First-principles data

1. tetragonal CaSeO₄ in I4₁/a, substitutional sulfur impurity at the oxygen site, equilibrated with the crystal's decomposition phases: r2SCAN with HSE06 band edges ΔEf(q = +1) with the Fermi energy at the VBM 5.41 eV, ΔEf(q = 0) with the Fermi energy at the VBM 7.54 eV
2. Ag2Al2Te3Se in C2, Se on Al's site, in the growth that favours it most: r2SCAN+rVV10 with HSE06 band edges ΔEf(q = +1) with the Fermi energy at the VBM 1.99 eV, ΔEf(q = 0) with the Fermi energy at the VBM 2.41 eV, ΔEf(q = -1) with the Fermi energy at the VBM 3.27 eV, ΔEf(q = -2) with the Fermi energy at the VBM 4.92 eV, ΔEf(q = -3) with the Fermi energy at the VBM 6.61 eV
3. monoclinic Cu₂CdSnTeSe₃ in Cm, tin monovacancy, at the allowed chemical potentials that minimize its formation energy: r2SCAN+rVV10 with HSE06 band edges ΔEf(q = +2) with the Fermi energy at the VBM 1.97 eV
4. monoclinic Mg₂Si₂AsP₃ in C2, arsenic monovacancy, at the allowed chemical potentials that minimize its formation energy: r2SCAN with HSE06 band edges ΔEf(q = +3) with the Fermi energy at the VBM 1.38 eV, ΔEf(q = +2) with the Fermi energy at the VBM 1.66 eV, ΔEf(q = +1) with the Fermi energy at the VBM 2.00 eV, ΔEf(q = 0) with the Fermi energy at the VBM 2.90 eV, ΔEf(q = -1) with the Fermi energy at the VBM 4.20 eV
5. 4H-SnS₂ in P6₃mc, substitutional phosphorus impurity at the sulfur site, 2a position (0, 0, 0.12), optimal growth conditions for forming this defect: r2SCAN+rVV10 with HSE06 band edges (remark: further charges may be stable) ΔEf(q = +3) with the Fermi energy at the VBM -1.71 eV, ΔEf(q = +2) with the Fermi energy at the VBM -0.41 eV, ΔEf(q = +1) with the Fermi energy at the VBM 0.76 eV, ΔEf(q = 0) with the Fermi energy at the VBM 1.85 eV, ΔEf(q = -1) with the Fermi energy at the VBM 3.05 eV
6. triclinic Rb₃Pr₃P₄S₁₆ in P1̄, substitutional magnesium impurity at the praseodymium site, Wyckoff 2i, x = 0.25, y = 0.47, z = 1.0, growth conditions giving the defect its lowest formation energy: r2SCAN+rVV10 with HSE06 band edges (remark: further charges may be stable) ΔEf(q = +1) with the Fermi energy at the VBM 1.53 eV, ΔEf(q = 0) with the Fermi energy at the VBM 0.75 eV, ΔEf(q = -1) with the Fermi energy at the VBM 1.50 eV
7. orthorhombic YScO₃ in Pnma, substitutional manganese impurity at the scandium site, at the allowed chemical potentials that minimize its formation energy: r2SCAN with HSE06 band edges (remark: further charges may be stable) ΔEf(q = +1) with the Fermi energy at the VBM -2.61 eV, ΔEf(q = -1) with the Fermi energy at the VBM 3.64 eV, ΔEf(q = -2) with the Fermi energy at the VBM 10.19 eV
8. tetragonal CuIn₂PS₂ in I4̄m2, substitutional oxygen impurity at the phosphorus site, at the allowed chemical potentials that minimize its formation energy: r2SCAN with HSE06 band edges (remark: further charges may be stable) ΔEf(q = -1) with the Fermi energy at the VBM 2.30 eV
9. chalcopyrite AgGaSe₂, native silver interstitial, at the allowed chemical potentials that minimize its formation energy: r2SCAN with HSE06 band edges ΔEf(q = +1) with the Fermi energy at the VBM 0.34 eV, ΔEf(q = 0) with the Fermi energy at the VBM 1.73 eV
10. Ba2BiInS5 in Cmc21, N on S's site, site 4a at 0 0.04 0.63, in the growth that favours it most: r2SCAN+rVV10 with HSE06 band edges (remark: further charges may be stable) ΔEf(q = 0) with the Fermi energy at the VBM 3.60 eV, ΔEf(q = -1) with the Fermi energy at the VBM 4.18 eV
11. luzonite-type InGa₃N₄, substitutional cerium impurity at the indium site, equilibrated with the crystal's decomposition phases: r2SCAN with HSE06 band edges (remark: further charges may be stable) ΔEf(q = +1) with the Fermi energy at the VBM 0.11 eV, ΔEf(q = 0) with the Fermi energy at the VBM 1.65 eV